According to r2SCAN+U and HSE06, V2Ga2O7 (C2/c, No. 15) has a max. polar LO freq. of 958 1/cm.

According to r²SCAN, Al4ZnO7 (C2/c, No. 15) has a max. polar LO freq. of 975 1/cm.

According to r²SCAN, LaIn(AsO4)2 (I-4) has a max. polar LO freq. of 868 1/cm.

According to r2SCAN and r2SCAN+rVV10, AlInAg2Se4 (I-4, No. 82) has a max. polar LO freq. of 369 1/cm.